Calculated properties

With MACE-MPA-0 (machine-learned potential), we obtain for ruthenium niobium oxide (RuNbO<sub>4</sub>) (space group Cmmm) a cell volume V (Z = 2) of 140.0 Å³ and a volume per atom of 11.67 Å³.
Calculations on strontium copper arsenide (SrCu<sub>2</sub>As<sub>2</sub>) (space group I4/mmm) with PBEsol yield a cell volume V (10 atoms) of 184.0 Å³ and a volume per atom of 18.40 Å³.
With r2SCAN, we obtain for Si<sub>2</sub>AsN<sub>3</sub> (space group P2<sub>1</sub>) a cell volume V of 140.1 Å³ and a number of formula units Z of 2.
With r²SCAN+rVV10, we obtain for indium thorium selenide (In<sub>2</sub>ThSe<sub>3</sub>) (space group C2/m) a cell volume V of 734.9 Å³ and a number of atoms in the cell of 24.